Calculated properties

Calculations on GaAl4P2N3 (space group C2) with r2SCAN meta-GGA yield a heat of formation of -0.94 eV atom⁻¹.

Calculations on Y5Ge4 (space group C2/m) with r2SCAN meta-GGA yield a heat of formation of -0.91 eV atom⁻¹.

With SevenNet-l3i5 (machine-learned potential), we obtain for ordered Ta0.8Nb0.2C (space group I4/m) a heat of formation of -0.61 eV atom⁻¹.

Calculations on W2Se7 (space group P3) with HSE06+D3 yield a heat of formation of -0.34 eV atom⁻¹.